Computed values

Zr₄NbC₄ in No. 87 / DFT (r2SCAN) / mean interband ε2 from 800 to 2500 nm: 24
Cu₅Ge in No. 155, uniaxially strained by +0.75% along [11-20] / hybrid DFT (HSE06) / density of states within about 0.2 eV of the Fermi level: 0.228 states/eV per atom / energy relative to the unstrained cell: 0.218 meV/atom / uniaxial stress, positive in tension: 0.710 GPa